Task: estimate the DFT (r2SCAN) result for thallous tungstate (Tl2WO4) in C2, #5.
Answer: shear modulus 10 GPa and Young's modulus 27 GPa

Task: estimate the PET-OMAD-S (machine-learned potential) result for the calcium cadmium zinc oxide CaCdZnO3 in P21/m, #11.
Answer: bulk modulus 138 GPa